r2SCAN+U shifted to the HSE06 gap gives NaTl2MoF6 (space group #225) a direct absorption onset at α = 10 μm⁻¹ of 5.08 eV, a direct absorption coefficient at 589 nm of 0.00 per μm and an ideal solar cell efficiency η (thickness L = 0.5 μm, direct absorption) of 0.3 %.